- tetragonal Ca2Pd7ZnP3 in I-4m2, V(Zn)^× center, Zn-rich chemical potentials: r2SCAN energy of formation 2.45 eV
- beta-AlF3, V(Al)^× center, lattice site 8d, (x, y, z) = (0.25, 0.25, 0), μ_Al at the Al-rich limit: r2SCAN energy of formation 18.98 eV
- tetragonal W3Mo in P4/mmm, H(i)^× center, vs. pure elements, 32 atoms/cell: r2SCAN+D3(BJ)-ATM energy of formation 0.76 eV
- wurtzite-stannite Cu2MnGeS4, V(Ge)^× center, vs. pure elements, 32 atoms/cell: SevenNet-l3i5 (machine-learned potential) energy of formation 2.20 eV